Q: What does r2SCAN give for tetragonal La4S7 (I-42m)?
A: The bulk modulus B is 78 GPa.